hexagonal Zr3NiIr2Al3 [P-62m], 193Ir Mössbauer parameters by r²SCAN -> isomer shift against Ir metal (Ir) 1.92 mm/s
BaIrZn2In [P4/mmm], 193Ir Mössbauer spectrum by r²SCAN -> isomer shift against Ir metal (Ir) 0.15 mm/s
orthorhombic CaIrGa4 [Cmcm], 193Ir Mössbauer parameters by r²SCAN -> isomer shift against Ir metal (Ir) 0.61 mm/s
monoclinic La8IrCu2 [C2/m], 193Ir Mössbauer parameters by r²SCAN -> isomer shift against Ir metal (Ir) 3.80 mm/s
Sc5Mg2Ir2Au [P4/mbm], 193Ir Mössbauer spectrum by r²SCAN -> isomer shift against Ir metal (Ir) 2.91 mm/s
tetragonal Ho5Ir4Si10 [P4/mbm], 193Ir Mössbauer parameters by r²SCAN -> isomer shift against Ir metal (Ir) 0.54 mm/s
cubic Fr2AgIrF6 [Fm-3m], 193Ir Mössbauer parameters by r²SCAN -> isomer shift against Ir metal (Ir) -3.18 mm/s, quadrupole splitting (Ir) 0.00 mm/s
orthorhombic V2RuIr [Immm], 193Ir Mössbauer parameters by r²SCAN -> isomer shift against Ir metal (Ir) 1.48 mm/s